We ran r²SCAN on Gd3NbO7 [C2221] and found that its 44 component of the elastic stiffness tensor in Voigt notation is 98.9 GPa, its 55 component of the elastic stiffness tensor in Voigt notation is 86.5 GPa and its 66 component of the elastic stiffness tensor in Voigt notation is 67.6 GPa.